Mg₅Sr (P6/mmm, No. 191) | AM05 | conventional cell volume (Z = 1) 164.9 Å³
In₂Zn₂PtPdTi₂ (P4̄m2, No. 115) | r2SCAN+rVV10 | conventional cell volume (Z = 1) 129.9 Å³
Ga₃Sr (R3̄m, No. 166) | r²SCAN | conventional cell volume (hexagonal axes) 282.4 Å³ | number of atoms in the cell 12
Sr₂Si₃GeO₁₀ (P1̄, No. 2) | r²SCAN | conventional cell volume 175.3 Å³ | number of formula units Z 1